PbIr2Se4 [C2/m] was studied in r²SCAN+rVV10, where its formation enthalpy equals -0.35 eV atom⁻¹.
Within PBE+D3(BJ), a sheet of 4H-SnS2 [P63mc] (2 layers) is found to have an energy of cleavage of 0.33 J/m².
Within r2SCAN meta-GGA, 3C-SiC [F-43m] (+5.4% shear strain between [001] and [110]) is found to have a hole effective mass (harmonic mean over directions) of 0.490 m_0. In the lab, unstrained SiC (3C, F-43m) shows a hole mass of 0.45 m_e.
ScSI [Pmmn] was studied in an independent-particle absorption spectrum (r²SCAN+D4, shifted to HSE06's gap) (remark: by direct transitions alone, 0.19 eV above the indirect gap), where its photon energy at which the absorption coefficient reaches 1 μm⁻¹ equals 2.89 eV.
NaLaNb₄O₁₂ [P2] was studied in r2SCAN meta-GGA, where its average volume per atom equals 13.4 Å3/atom.
Within AM05, Zn₄Se₃S [P4̄3m] is found to have an average volume per atom of 22.2 Å3/atom.
BaCaTe₂ [R3̄m] was studied in r²SCAN+rVV10, where its electron effective mass m* equals 0.38 m_0.
LiTl₂YCl₆ [Fm3̄m] was studied in r²SCAN+rVV10 (remark: without LO-TO splitting), where its highest phonon wavenumber at q = 0 (without LO–TO splitting) equals 312 cm-1.
Within MACE-MPA-0 (machine-learned potential), CoAgCu2 [P2] is found to have a min. optical phonon freq. at Γ (imag. as negative) of 67.08 cm-1.
Within r²SCAN+U+rVV10, Be₂MnF₆ [C2/c] is found to have a formation enthalpy of -3.26 eV atom⁻¹.
Within the Wannier-Mott model (on r²SCAN's masses and permittivity), NaAlSeS [Pna21] (remark: by the Wannier-Mott model) is found to have a computed exciton binding energy included in the optical gap of 0.21 eV.
Within PET-OMAD-S (machine-learned potential), TaNbC2 [P-4m2] is found to have a min. optical phonon freq. at Γ (imag. as negative) of 137.9 cm-1.
Within r2SCAN meta-GGA, Ti₃ZnB₄ [Pmmm] is found to have a ρ_calc of 5.17 g cm⁻³, an energy relative to the most stable decomposition products of 14 meV per atom, a cohesive energy E_c of 5.93 eV atom⁻¹ and an electronic density of states at the Fermi level N(E_F) of 0.18 per eV per atom.
ZrW₄C₅ [P6₃/mmc] was studied in DFT (PBE), where its magnetic moment per atom equals 0.00 μB/atom.
Ba₂MgBi₆ [Fm3̄m] was studied in r²SCAN+rVV10, where its ρ_calc equals 8.50 g cm⁻³, its cohesive energy E_c equals 2.87 eV atom⁻¹ and its electronic density of states at the Fermi level N(E_F) equals 0.59 per eV per atom.
Within HSE06 hybrid DFT, BiAlTeO₆ [P3̄1c] is found to have a computed band-gap energy of 3.89 eV.
β-PtO2 [Pnnm] (temperature: 600) was studied in a constant relaxation time in r²SCAN, where its S (undoped, T = 600 K) equals 44 uV/K.
Within r2SCAN meta-GGA, Mn3CuAu [I4mm] is found to have a root-mean-square band velocity at E_F of 5.31 10⁵ m/s.
Within DFT (PBE), NaLi₃H₄ [Pm3̄m] is found to have a formation enthalpy of -0.31 eV atom⁻¹.
Within DFT (PBEsol), Cs₂ZrCl₆ [Fm3̄m] is found to have a min. optical phonon freq. at Γ (imag. as negative) of 46.50 cm-1.
Within HSE06 hybrid DFT, Ba2MnCd3As4 [P21/m] is found to have a computed lowest direct bandgap of 1.25 eV.
Within r2SCAN meta-GGA, alpha-Ca (biaxially strained by +2% in the (111) plane, cell otherwise fixed) is found to have a ρλ along the c-axis of 11.90 10⁻¹⁶ Ω m², a strain energy of 4.687 meV per atom and an avg. in-plane stress (+ = tension) of 0.850 GPa.
Within r²SCAN+rVV10, PbSeO3 [R3m] is found to have a magnetic moment per atom of 0.00 μB/atom.
Within r²SCAN+U, Ni₂Mn₃O₈ [P6₃mc] is found to have a ρ_calc of 5.18 g cm⁻³ and an energy relative to the most stable decomposition products of 54 meV per atom.